Simulation summary

r2SCAN+rVV10 predicts that the R-3m RbErO₂(0001)/Fd-3m Ge(111) interface has a work of separation of 0.497 J/m^2, a shortest interatomic distance across the interface of 3.72 Å and a dipole-induced potential shift at the interface of -3.83 eV.
r2SCAN+rVV10 gives the Fm-3m Fe₃Al(110)/Im-3m V(110) interface a work of separation of 5.67 J/m^2, a shortest interatomic distance across the interface of 2.44 Å and a work function of the film minus that of the substrate of -0.26 eV.